Simulation summary

Calculations on Pd$_{10}$FeCa$_{4}$LiO$_{16}$ (I$\bar{4}$2m, No. 121) with r2SCAN meta-GGA yield a total magnetic moment per atom of 0.11 Bohr magnetons per atom.